DFT results

crystal; space group; method; real dielectric function ε1(633 nm); imaginary permittivity ε″ at 633 nm
Y3RhIr2Al2Sn; No. 38; r2SCAN; 2.3; 13
LaAgSn2; No. 63; r2SCAN; 1.5; 20
FeB-type YCu; -; r2SCAN; -8.1; 14
LaMgGa; No. 189; r2SCAN; -5.4; 29
Pd3Bi2As; Cmc21; r2SCAN; -8.5; 25
ScHfRuRh; F-43m; r2SCAN; -1.4; 13
KCu4Sb2; No. 166; r2SCAN; 6.2; 7.4
ScZrIrCu; No. 216; r2SCAN; -0.84; 11
Hf3Zr2Sn2; C2/m; r2SCAN; 0.61; 21
Y6Ge2As3Se; No. 12; r2SCAN; 4.5; 8.4
Y2AuGa2; No. 12; r2SCAN; -3.6; 15
CaAu11Ge; No. 12; r2SCAN; -11; 13
YPdAl3; P21/m; r2SCAN; -0.80; 23
Pt5ZnGe; P4/mmm; r2SCAN; -3.4; 24
ScMoGe; No. 129; r2SCAN; -2.9; 24
Sc4Ru5Al; No. 123; r2SCAN; 1.1; 7.8